According to SevenNet-l3i5 (machine-learned potential), CdMgAsO4F [C2/c] (remark: without LO-TO splitting) has a top optical phonon of 816 cm⁻¹.